Computed values

compound & symmetry & method & remark & cell volume V [Å³] & number of formula units Z \\
\hline
cubic AlNiRuMo & F$\bar{4}$3m, No. 216 & HISS & doubtful & 216.2 & 4 \\